Computed values

crystal, symmetry, theory, result
SnSi7, P-4m2, DFT (PBE), cell volume V 176.8 Å³; number of formula units Z 1; volume per atom 22.10 Å³
Y2HfO5, Pnma, r2SCAN meta-GGA, cell volume V (32 atoms) 438.4 Å³
CuPdAu7, P-31c, r2SCAN meta-GGA, cell volume V (18 atoms) 300.4 Å³; volume per atom 16.69 Å³
Sc2GaAlO6, Cm, r2SCAN meta-GGA, cell volume V 220.6 Å³; number of formula units Z 2
GaAl2P3, Imm2, PET-MAD-S 1.6 (machine-learned potential), cell volume V (Z = 2) 245.2 Å³
ZnSiO3, Cmcm, DFT (PBEsol), cell volume V (20 atoms) 168.3 Å³; volume per atom 8.414 Å³
B2 MgAu, -, DFT (PBEsol), cell volume V (Z = 1) 34.47 Å³
ZrSiCSn, P3m1, HSE06 hybrid DFT, cell volume V (Z = 1) 75.83 Å³
hcp Ir, P63/mmc, OFR2, cell volume V 28.41 Å³; number of atoms in the cell 2
L12 Ni3Pt, Pm-3m, r2SCAN meta-GGA, cell volume V 47.60 Å³; number of formula units Z 1
CdZnGe2O6, R3, AM05, "cell volume V (hexagonal axes, 30 atoms) 322.4 Å³"
Cr4GaAlC2, P-6m2, PET-OMat-S (machine-learned potential), cell volume V 89.15 Å³; number of atoms in the cell 8
SnSi2Ge3, I-4m2, DFT (PBE), cell volume V (12 atoms) 293.2 Å³; volume per atom 24.43 Å³
BeHgS2, Pmn2_1, r2SCAN meta-GGA, cell volume V 154.0 Å³; number of atoms in the cell 8; volume per atom 19.25 Å³
LaOI, P4/nmm, PBE+D3(BJ), cell volume V (6 atoms) 154.3 Å³; volume per atom 25.72 Å³
PbSe2, Pa-3, HSE06 hybrid DFT, cell volume V 379.1 Å³; number of atoms in the cell 12
Hf2Zn2Ga, Cmmm, r2SCAN meta-GGA, cell volume V 170.3 Å³; number of atoms in the cell 10; volume per atom 17.03 Å³
Zr2Ru3PtSi2Ge, Amm2, DFT (PBEsol), cell volume V (18 atoms) 273.0 Å³; volume per atom 15.17 Å³
CuAlSSe, Cc, DFT (PBEsol), cell volume V 313.3 Å³; number of atoms in the cell 16
Nb2MoAu2, I4/mmm, r2SCAN-L, cell volume V 173.8 Å³; number of formula units Z 2
Mg2V4CN, P-3m1, optB86b-vdW, cell volume V (8 atoms) 103.6 Å³
KLi2AuO2, I4mm, vdW-DF-C09, cell volume V 172.7 Å³; number of formula units Z 2
PdIn, Pm-3m, PET-OMAD-S (machine-learned potential), cell volume V 34.26 Å³; number of atoms in the cell 2; volume per atom 17.13 Å³
CoNi3Si4, Pm, r2SCAN meta-GGA, cell volume V (8 atoms) 94.37 Å³